compound  space group  method  field gradient Vzz (Sr) [×10²¹ V/m²]  field gradient's asymmetry (Sr)  quadrupole coupling size (Sr) [MHz]  highest NQR line (Sr) [MHz]  field gradient Vzz (Cu) [×10²¹ V/m²]  field gradient's asymmetry (Cu)
Sr2Ni3CuSb4  P-4m2  r²SCAN  1.62  0.50  12.0  1.95  -0.24  0.00